Computed values

compound, symmetry, system, method, Sommerfeld parameter γ [mJ/(mol K²)]
ZrIrNiSn, R3m, uniaxial [11-20] strain of -2.4%, PBEsol+DMFT, 8.084
MoZn2Al, P4/mmm, -, PBEsol+DMFT, 7.892